Crystal & Symmetry & Functional & Result \\
\hline
Al3 As2 Sb1 & I$\bar{4}$m2, #119 & PET-OMat-S (machine-learned potential) & conventional cell volume 308.0 Å³; number of formula units Z 2; volume per atom 25.66 Å³ \\
S2 Zr1 & R$\bar{3}$m, #166 & rev-vdW-DF2 & conventional cell volume (hexagonal axes) 207.3 Å³; number of atoms in the cell 9 \\
Mo1 S2 & P6$_{3}$/mmc, #194 & HSE06+D3 & conventional cell volume (Z = 2) 99.78 Å³ \\
O3 Sr4 Te1 & Pm$\bar{3}$m, #221 & LDA & conventional cell volume 177.8 Å³; number of formula units Z 1 \\
F6 Fe2 Na1 & P321, #150 & r2SCAN+U & conventional cell volume 343.4 Å³; number of formula units Z 3; volume per atom 12.72 Å³ \\
Al1 As2 B3 Bi2 & Cm, #8 & PET-OMat-S (machine-learned potential) & conventional cell volume 315.9 Å³; number of atoms in the cell 16 \\
Cs2TlInBr6 & P21/c & r2SCAN+rVV10 & conventional cell volume (Z = 2) 755.0 Å³ \\
Ga4 In8 N1 P1 Sb10 & P3m1, #156 & r²SCAN & conventional cell volume (24 atoms) 733.8 Å³ \\
fluorite-type Al$_{2}$Cu & Fm$\bar{3}$m, #225 & GGA-PBEsol & conventional cell volume 187.2 Å³; number of atoms in the cell 12 \\
Al2 La1 O6 Y1 & P4/mmm, #123 & mBEEF & conventional cell volume 104.1 Å³; number of formula units Z 1 \\
Mg1 Pt1 Te2 & Immm, #71 & r2SCAN+rVV10 & conventional cell volume (8 atoms) 215.0 Å³ \\
Pd3 W1 & Fmmm, #69 & vdW-DF3-opt1 & conventional cell volume 235.6 Å³; number of formula units Z 4 \\